Simulation summary

Sc2ZnSi2 [C2/m]; r2SCAN; unit cell volume 342.8 Å³; number of atoms in the cell 20; volume per atom 17.14 Å³
Sc2AlGaO6 [Cm]; PBE; unit cell volume 237.1 Å³; number of formula units Z 2; volume per atom 11.86 Å³
ordered In0.25Al0.75P0.5Sb0.5 [Cm]; PBEsol; unit cell volume 410.4 Å³; number of atoms in the cell 16
Na3MoN3 [Cc]; r2SCAN; unit cell volume (Z = 8) 842.2 Å³
ZnHfN2 [R-3m]; SOGGA; unit cell volume (hexagonal axes) 161.6 Å³; number of atoms in the cell 12
NiWAs2 [P6_3/mmc]; r2SCAN; unit cell volume (8 atoms) 121.6 Å³; volume per atom 15.21 Å³
FeCo2Ni5 [Cmmm]; HSE06; unit cell volume (Z = 2) 181.4 Å³
MoF6 [Pnma]; r2SCAN+rVV10; unit cell volume 374.6 Å³; number of formula units Z 4
Bi2Sc3SbO12 [P2/c]; r2SCAN+rVV10; unit cell volume 439.6 Å³; number of atoms in the cell 36; volume per atom 12.21 Å³
CuNi2AuN [P4/mmm]; HSE06; unit cell volume (5 atoms) 56.09 Å³
MnTiP2 [P-3m1]; PBE; unit cell volume (4 atoms) 57.59 Å³; volume per atom 14.40 Å³
TiMoN [Imma]; PET-OMat-S (machine-learned potential); unit cell volume 145.7 Å³; number of formula units Z 4
AgInAs2Se6 [P-31c]; r2SCAN+rVV10; unit cell volume (Z = 2) 510.6 Å³
GeAs2Te4 [R-3m]; LDA; unit cell volume (hexagonal axes) 547.8 Å³; number of formula units Z 3
β-TiPt; WC; unit cell volume (2 atoms) 31.10 Å³
NiPdPt2Bi4 [P2/m]; r2SCAN; unit cell volume (8 atoms) 176.6 Å³
HgPdAu6 [I4/mmm]; HSEsol; unit cell volume (Z = 2) 271.1 Å³
K3CoGe4 [Pmmn]; PBE; unit cell volume 477.1 Å³; number of formula units Z 2
ordered MgSe0.5Te0.5 [P4/mmm]; SevenNet-0 (machine-learned potential); unit cell volume 95.72 Å³; number of atoms in the cell 4
Lu4GeAsSe2 [P2/m]; r2SCAN; unit cell volume 184.1 Å³; number of formula units Z 1; volume per atom 23.01 Å³
Cu2STe [P-4m2]; HSE06; unit cell volume 83.51 Å³; number of formula units Z 1
Sb6S2Se2Te5 [C2/m]; rev-vdW-DF2; unit cell volume (30 atoms) 901.9 Å³; volume per atom 30.06 Å³
ordered Hg0.5Zn0.5Se [P3m1]; PET-MAD-S 1.6 (machine-learned potential); unit cell volume (20 atoms) 521.9 Å³
BaSi (barium monosilicide) [Cmcm]; r2SCAN; unit cell volume (8 atoms) 253.0 Å³
L12 PtAu3; EAM (force field); unit cell volume (Z = 1) 68.99 Å³; volume per atom 17.25 Å³
B2 ScAu; optB86b-vdW; unit cell volume 38.38 Å³; number of formula units Z 1; volume per atom 19.19 Å³
ordered PbS0.8Te0.2 [R-3m]; r2SCAN+rVV10; unit cell volume (hexagonal axes) 829.8 Å³; number of atoms in the cell 30; volume per atom 27.66 Å³
Sc2TiAl [Fm-3m]; r2SCAN; unit cell volume (Z = 4) 328.6 Å³; volume per atom 20.54 Å³
Re4Os2Ir [P2_1/m]; r2SCAN; unit cell volume 201.2 Å³; number of atoms in the cell 14
γ′-vanadia; r2SCAN+rVV10; unit cell volume 366.8 Å³; number of atoms in the cell 28; volume per atom 13.10 Å³
epsilon carbide (Fe3C); r2SCAN; unit cell volume (Z = 2) 81.36 Å³
MgNiZn [Imma]; SevenNet-l3i5 (machine-learned potential); unit cell volume 175.1 Å³; number of formula units Z 4; volume per atom 14.59 Å³